Calculated properties

Ca3N2 (C2/m), holes; r2SCAN with spin–orbit coupling; Seebeck coefficient at 300 K (doping 1e+18 per cm³) 597 μV/K; Seebeck coefficient at 300 K (doping 1e+19 per cm³) 399 μV/K
Al2MgSi2 (P-3m1), n-type carriers; HSE06 with spin–orbit coupling; Seebeck coefficient at 300 K (doping 1e+18 per cm³) -18 μV/K; Seebeck coefficient at 300 K (doping 1e+19 per cm³) -18 μV/K; Seebeck coefficient at 300 K (doping 1e+20 per cm³) -22 μV/K; Seebeck coefficient at 300 K (doping 1e+21 per cm³) -34 μV/K
MoK2O4 (C2/m), n-type carriers; r2SCAN with spin–orbit coupling; Seebeck coefficient at 300 K (doping 1e+18 per cm³) -664 μV/K; Seebeck coefficient at 300 K (doping 1e+19 per cm³) -465 μV/K; Seebeck coefficient at 300 K (doping 1e+20 per cm³) -268 μV/K; Seebeck coefficient at 300 K (doping 1e+21 per cm³) -85 μV/K
cubic V2HfO7 (Pa-3), hole transport; r2SCAN with spin–orbit coupling (remark: The holes are so heavy that they may hop rather than move in bands, which the calculation assumes); Seebeck coefficient at 300 K (doping 1e+18 per cm³) 782 μV/K; Seebeck coefficient at 300 K (doping 1e+19 per cm³) 584 μV/K; Seebeck coefficient at 300 K (doping 1e+20 per cm³) 385 μV/K; Seebeck coefficient at 300 K (doping 1e+21 per cm³) 184 μV/K
InYSeS (P-6m2), hole transport; r2SCAN with spin–orbit coupling (remark: The undoped crystal's own electrons and holes change the coefficient by 10 μV/K or more up to 10¹⁸ per cm³ at 900 K, and the second set's often at heavier doping and lower temperature too. Those values hang on the gap, and on giving electrons and holes the same relaxation time. r2SCAN usually makes a gap too narrow. HSE06 gives these bands a gap of 1.16 eV); Seebeck coefficient at 300 K (doping 1e+18 per cm³) 347 μV/K; Seebeck coefficient at 300 K (doping 1e+19 per cm³) 164 μV/K; Seebeck coefficient at 300 K (doping 1e+20 per cm³) 46 μV/K
LiBaAs (P-6m2), holes; HSE06 with spin–orbit coupling; Seebeck coefficient at 300 K (doping 1e+18 per cm³) 423 μV/K; Seebeck coefficient at 300 K (doping 1e+19 per cm³) 235 μV/K; Seebeck coefficient at 300 K (doping 1e+20 per cm³) 100 μV/K; Seebeck coefficient at 300 K (doping 1e+21 per cm³) 37 μV/K
RhPSe (P213), holes; HSE06 with spin–orbit coupling; Seebeck coefficient at 300 K (doping 1e+18 per cm³) 556 μV/K; Seebeck coefficient at 300 K (doping 1e+19 per cm³) 360 μV/K; Seebeck coefficient at 300 K (doping 1e+20 per cm³) 183 μV/K; Seebeck coefficient at 300 K (doping 1e+21 per cm³) 50 μV/K
ScBiAg2S4 (P2/m), hole transport; HSE06 with spin–orbit coupling; Seebeck coefficient at 300 K (doping 1e+18 per cm³) 367 μV/K; Seebeck coefficient at 300 K (doping 1e+19 per cm³) 186 μV/K; Seebeck coefficient at 300 K (doping 1e+20 per cm³) 109 μV/K; Seebeck coefficient at 300 K (doping 1e+21 per cm³) 48 μV/K
ZnBaB2O5 (C2), hole transport; r2SCAN with spin–orbit coupling; Seebeck coefficient at 300 K (doping 1e+18 per cm³) 736 μV/K; Seebeck coefficient at 300 K (doping 1e+19 per cm³) 538 μV/K; Seebeck coefficient at 300 K (doping 1e+20 per cm³) 341 μV/K; Seebeck coefficient at 300 K (doping 1e+21 per cm³) 152 μV/K
HgAg2SiTeS3 (Cm), n-type carriers; r2SCAN with spin–orbit coupling (remark: The undoped crystal's own electrons and holes change the coefficient by 10 μV/K or more up to 10¹⁸ per cm³ at 600 K and up to 10¹⁹ at 900 K, and the second set's often at heavier doping and lower temperature too. Those values hang on the gap, and on giving electrons and holes the same relaxation time. r2SCAN usually makes a gap too narrow. HSE06 gives these bands a gap of 1.09 eV); Seebeck coefficient at 300 K (doping 1e+18 per cm³) -292 μV/K; Seebeck coefficient at 300 K (doping 1e+19 per cm³) -120 μV/K; Seebeck coefficient at 300 K (doping 1e+20 per cm³) -44 μV/K
Cu4BaS3 (Cmcm), n-type carriers; r2SCAN with spin–orbit coupling (remark: The undoped crystal's own electrons and holes change the coefficient by 10 μV/K or more up to 10¹⁸ per cm³ at 300 K, up to 10¹⁹ at 600 K and up to 10¹⁹ at 900 K, and the second set's often at heavier doping and lower temperature too. Those values hang on the gap, and on giving electrons and holes the same relaxation time. r2SCAN usually makes a gap too narrow. HSE06 gives these bands a gap of 0.88 eV); Seebeck coefficient at 300 K (doping 1e+18 per cm³) -318 μV/K; Seebeck coefficient at 300 K (doping 1e+19 per cm³) -170 μV/K; Seebeck coefficient at 300 K (doping 1e+20 per cm³) -52 μV/K
In2Zn3Te6 (R3), n-type carriers; r2SCAN with spin–orbit coupling; Seebeck coefficient at 300 K (doping 1e+18 per cm³) -256 μV/K; Seebeck coefficient at 300 K (doping 1e+19 per cm³) -101 μV/K; Seebeck coefficient at 300 K (doping 1e+20 per cm³) -86 μV/K; Seebeck coefficient at 300 K (doping 1e+21 per cm³) -54 μV/K
SrAg2SnS4 (I222), holes; HSE06 with spin–orbit coupling; Seebeck coefficient at 300 K (doping 1e+18 per cm³) 395 μV/K; Seebeck coefficient at 300 K (doping 1e+19 per cm³) 205 μV/K; Seebeck coefficient at 300 K (doping 1e+20 per cm³) 65 μV/K
SnCaS2F (P4/nmm), n-type carriers; r2SCAN with spin–orbit coupling (remark: The undoped crystal's own electrons and holes change the coefficient by 10 μV/K or more up to 10²¹ per cm³ at 300 K, up to 10²¹ at 600 K and up to 10²¹ at 900 K, and the second set's often at heavier doping and lower temperature too. Those values hang on the overlap, and on giving electrons and holes the same relaxation time. r2SCAN can close a real gap); Seebeck coefficient at 300 K (doping 1e+18 per cm³) -3 μV/K; Seebeck coefficient at 300 K (doping 1e+19 per cm³) -3 μV/K; Seebeck coefficient at 300 K (doping 1e+20 per cm³) -3 μV/K; Seebeck coefficient at 300 K (doping 1e+21 per cm³) -2 μV/K
PdCaBN (P4/nmm), n-type carriers; r2SCAN with spin–orbit coupling (remark: The undoped crystal's own electrons and holes change the coefficient by 10 μV/K or more up to 10²⁰ per cm³ at 300 K, up to 10²¹ at 600 K and up to 10²¹ at 900 K, and the second set's often at heavier doping and lower temperature too. Those values hang on the overlap, and on giving electrons and holes the same relaxation time. r2SCAN can close a real gap. HSE06 gives these bands no gap); Seebeck coefficient at 300 K (doping 1e+18 per cm³) -3 μV/K; Seebeck coefficient at 300 K (doping 1e+19 per cm³) -4 μV/K; Seebeck coefficient at 300 K (doping 1e+20 per cm³) -11 μV/K; Seebeck coefficient at 300 K (doping 1e+21 per cm³) -42 μV/K
BiKCs2F6 (Fm-3m), n-type carriers; HSE06 with spin–orbit coupling (remark: The electrons are so heavy that they may hop rather than move in bands, which the calculation assumes); Seebeck coefficient at 300 K (doping 1e+18 per cm³) -733 μV/K; Seebeck coefficient at 300 K (doping 1e+19 per cm³) -535 μV/K; Seebeck coefficient at 300 K (doping 1e+20 per cm³) -336 μV/K; Seebeck coefficient at 300 K (doping 1e+21 per cm³) -143 μV/K
Sr2PO3N (Pnma), hole transport; HSE06 with spin–orbit coupling; Seebeck coefficient at 300 K (doping 1e+18 per cm³) 651 μV/K; Seebeck coefficient at 300 K (doping 1e+19 per cm³) 453 μV/K; Seebeck coefficient at 300 K (doping 1e+20 per cm³) 255 μV/K; Seebeck coefficient at 300 K (doping 1e+21 per cm³) 71 μV/K
C4H10CaN2O10 (C2/c), n-type carriers; r2SCAN with spin–orbit coupling (remark: The electrons are so heavy that they may hop rather than move in bands, which the calculation assumes); Seebeck coefficient at 300 K (doping 1e+18 per cm³) -704 μV/K; Seebeck coefficient at 300 K (doping 1e+19 per cm³) -506 μV/K; Seebeck coefficient at 300 K (doping 1e+20 per cm³) -307 μV/K
ordered Sn0.5Si0.5F3 (Fm-3m), hole transport; r2SCAN with spin–orbit coupling; Seebeck coefficient at 300 K (doping 1e+18 per cm³) 771 μV/K; Seebeck coefficient at 300 K (doping 1e+19 per cm³) 573 μV/K; Seebeck coefficient at 300 K (doping 1e+20 per cm³) 374 μV/K; Seebeck coefficient at 300 K (doping 1e+21 per cm³) 174 μV/K
AuNa2KO2 (Pnnm), hole transport; r2SCAN with spin–orbit coupling (remark: The holes are so heavy that they may hop rather than move in bands, which the calculation assumes); Seebeck coefficient at 300 K (doping 1e+18 per cm³) 783 μV/K; Seebeck coefficient at 300 K (doping 1e+19 per cm³) 585 μV/K; Seebeck coefficient at 300 K (doping 1e+20 per cm³) 387 μV/K; Seebeck coefficient at 300 K (doping 1e+21 per cm³) 190 μV/K
CaZnAs (C2/m), holes; HSE06 with spin–orbit coupling; Seebeck coefficient at 300 K (doping 1e+18 per cm³) 465 μV/K; Seebeck coefficient at 300 K (doping 1e+19 per cm³) 269 μV/K; Seebeck coefficient at 300 K (doping 1e+20 per cm³) 94 μV/K; Seebeck coefficient at 300 K (doping 1e+21 per cm³) 30 μV/K
AgY2F7 (R-3m), n-type carriers; r2SCAN with spin–orbit coupling; Seebeck coefficient at 300 K (doping 1e+18 per cm³) -484 μV/K; Seebeck coefficient at 300 K (doping 1e+19 per cm³) -290 μV/K; Seebeck coefficient at 300 K (doping 1e+20 per cm³) -120 μV/K; Seebeck coefficient at 300 K (doping 1e+21 per cm³) -19 μV/K
GaYBa2Te5 (Cmc21), hole transport; r2SCAN with spin–orbit coupling (remark: The undoped crystal's own electrons and holes change the coefficient by 10 μV/K or more up to 10¹⁸ per cm³ at 600 K and up to 10¹⁹ at 900 K, and the second set's often at heavier doping and lower temperature too. Those values, of which some even have their sign reversed, hang on the gap, and on giving electrons and holes the same relaxation time. r2SCAN usually makes a gap too narrow. HSE06 gives these bands a gap of 0.82 eV); Seebeck coefficient at 300 K (doping 1e+18 per cm³) 415 μV/K; Seebeck coefficient at 300 K (doping 1e+19 per cm³) 230 μV/K; Seebeck coefficient at 300 K (doping 1e+20 per cm³) 104 μV/K; Seebeck coefficient at 300 K (doping 1e+21 per cm³) 22 μV/K
Na2O (Fm-3m), n-type carriers; HSE06 with spin–orbit coupling; Seebeck coefficient at 300 K (doping 1e+18 per cm³) -368 μV/K; Seebeck coefficient at 300 K (doping 1e+19 per cm³) -181 μV/K; Seebeck coefficient at 300 K (doping 1e+20 per cm³) -53 μV/K
MgKP (P4/nmm), n-type carriers; r2SCAN with spin–orbit coupling; Seebeck coefficient at 300 K (doping 1e+18 per cm³) -312 μV/K; Seebeck coefficient at 300 K (doping 1e+19 per cm³) -135 μV/K; Seebeck coefficient at 300 K (doping 1e+20 per cm³) -52 μV/K
In2BaP2 (P21/m), hole transport; HSE06 with spin–orbit coupling; Seebeck coefficient at 300 K (doping 1e+18 per cm³) 470 μV/K; Seebeck coefficient at 300 K (doping 1e+19 per cm³) 274 μV/K; Seebeck coefficient at 300 K (doping 1e+20 per cm³) 104 μV/K
InSiSe3 (P-31m), n-type carriers; HSE06 with spin–orbit coupling; Seebeck coefficient at 300 K (doping 1e+18 per cm³) -255 μV/K; Seebeck coefficient at 300 K (doping 1e+19 per cm³) -95 μV/K; Seebeck coefficient at 300 K (doping 1e+20 per cm³) -49 μV/K
NH4VO2(SO4)·3H2O (P21), electrons; r2SCAN with spin–orbit coupling (remark: The electrons are so heavy that they may hop rather than move in bands, which the calculation assumes); Seebeck coefficient at 300 K (doping 1e+18 per cm³) -753 μV/K; Seebeck coefficient at 300 K (doping 1e+19 per cm³) -554 μV/K; Seebeck coefficient at 300 K (doping 1e+20 per cm³) -356 μV/K; Seebeck coefficient at 300 K (doping 1e+21 per cm³) -160 μV/K
ordered Ga0.5Al0.5Sb (P-4m2), n-type carriers; r2SCAN with spin–orbit coupling (remark: The undoped crystal's own electrons and holes change the coefficient by 10 μV/K or more up to 10¹⁸ per cm³ at 900 K, and the second set's often at heavier doping and lower temperature too. Those values hang on the gap, and on giving electrons and holes the same relaxation time. r2SCAN usually makes a gap too narrow. HSE06 gives these bands a gap of 0.86 eV); Seebeck coefficient at 300 K (doping 1e+18 per cm³) -309 μV/K; Seebeck coefficient at 300 K (doping 1e+19 per cm³) -134 μV/K; Seebeck coefficient at 300 K (doping 1e+20 per cm³) -50 μV/K
AgC6F5 (Cmcm), hole transport; HSE06 with spin–orbit coupling; Seebeck coefficient at 300 K (doping 1e+18 per cm³) 535 μV/K; Seebeck coefficient at 300 K (doping 1e+19 per cm³) 339 μV/K; Seebeck coefficient at 300 K (doping 1e+20 per cm³) 158 μV/K; Seebeck coefficient at 300 K (doping 1e+21 per cm³) 32 μV/K
layered perovskite MgK2F4, n-type carriers; HSE06 with spin–orbit coupling; Seebeck coefficient at 300 K (doping 1e+18 per cm³) -420 μV/K; Seebeck coefficient at 300 K (doping 1e+19 per cm³) -228 μV/K; Seebeck coefficient at 300 K (doping 1e+20 per cm³) -76 μV/K
orthorhombic PbSrO3 (Pnma), n-type carriers; r2SCAN with spin–orbit coupling (remark: The undoped crystal's own electrons and holes change the coefficient by 10 μV/K or more up to 10¹⁸ per cm³ at 900 K, and the second set's often at heavier doping and lower temperature too. Those values hang on the gap, and on giving electrons and holes the same relaxation time. r2SCAN usually makes a gap too narrow); Seebeck coefficient at 300 K (doping 1e+18 per cm³) -426 μV/K; Seebeck coefficient at 300 K (doping 1e+19 per cm³) -233 μV/K; Seebeck coefficient at 300 K (doping 1e+20 per cm³) -79 μV/K